| Crystal | Space group | Theory | Result |
|---|---|---|---|
| mercury chloride HgCl$_2$ | Pnma, no. 62 | PET-OMat (a learned potential that was trained on PBE), at its own relaxed structure and not DFT's | unit cell volume (12 atoms) 402.5 Å³ |
| AgSbH4F2 | I4/mmm | GGA-PBEsol | unit cell volume 235.4 Å³; number of formula units Z 2 |
| IrRhNiAl3 | P4mm | GGA-PBEsol | unit cell volume 76.69 Å³; number of formula units Z 1; volume per atom 12.78 Å³ |
| Pd$_5$AuIn$_2$ intermetallic | I4/mmm, no. 139 | optB88-vdW | unit cell volume (16 atoms) 268.1 Å³ |